Computed values

| formula | space group | functional | E_onset (direct absorption, α = 1/μm) [eV] | calculated onset–gap separation (E_onset − E_gap) [eV] | E_onset (direct absorption, α = 10/μm) [eV] | direct-transition absorption coefficient α(589 nm) [per μm] | ideal solar cell efficiency η (thickness L = 0.5 μm, direct absorption) [%] |
|---|---|---|---|---|---|---|---|
| BiMgO5Ta | Pbca, No. 61 | r²SCAN shifted to the HSE06 gap+SOC | 4.16 | 0.20 | 4.48 | 0.00 | 0.0 |
| Li2Ag4P6O18·2H2O | P-1 | r²SCAN shifted to the HSE06 gap | 5.29 | 0.98 | 7.45 | 0.00 | 0.0 |
| Co2CrF8Na | Cmmm, No. 65 | r²SCAN+U shifted to the HSE06 gap | 4.41 | 0.30 | 6.44 | 0.00 | 0.0 |
| GaInMg3O6 | R3m, No. 160 | r²SCAN shifted to the HSE06 gap | 4.30 | 0.50 | 5.14 | 0.00 | 0.0 |
| Hg3Ta2(SO4)F10 | Fdd2 | r²SCAN+rVV10 shifted to the HSE06 gap | 3.66 | 0.01 | 3.68 | 0.00 | 0.7 |
| FH5Mg3 | P2/m, No. 10 | r²SCAN shifted to the HSE06 gap | 6.00 | 0.85 | 6.20 | 0.00 | 0.0 |
| CdF9K3Ni2 | P-3m1, No. 164 | r²SCAN+U shifted to the HSE06 gap | 6.17 | 0.25 | 6.54 | 0.00 | 0.0 |
| Ag2Cl6InNa | R3, No. 146 | r²SCAN+rVV10 shifted to the HSE06 gap | 4.11 | 0.64 | 4.83 | 0.00 | 0.1 |
| B12H12IK3 | R-3m, No. 166 | r²SCAN shifted to the HSE06 gap | 6.10 | 0.21 | 6.79 | 0.00 | 0.0 |
| Cl2Cu2O | Fddd, No. 70 | r²SCAN shifted to the HSE06 gap | 3.26 | 0.12 | 3.34 | 0.00 | 2.6 |
| AtCl3Cs4 | Cmmm, No. 65 | r²SCAN+rVV10 shifted to the HSE06 gap | 4.95 | 0.26 | 5.58 | 0.00 | 0.0 |
| BaO12Pu3Rb2 | R-3m, No. 166 | r²SCAN shifted to the HSE06 gap | 2.83 | 0.02 | 2.84 | 0.00 | 6.4 |
| BeO4Zn3 | Pmn2_1, No. 31 | r²SCAN shifted to the HSE06 gap | 3.54 | 0.05 | 4.35 | 0.00 | 1.1 |
| trimagnesium diarsenate | P2_1/c, No. 14 | r²SCAN shifted to the HSE06 gap | 6.32 | 0.35 | 6.89 | 0.00 | 0.0 |
| C20H11ClN2O2 | P-1 | r²SCAN+rVV10 shifted to the HSE06 gap | 3.57 | 0.05 | 3.62 | 0.00 | 1.0 |
| C3H8NNaO6S | P2_1/c, No. 14 | r²SCAN+rVV10 shifted to the HSE06 gap | 7.25 | 0.24 | 7.93 | 0.00 | 0.0 |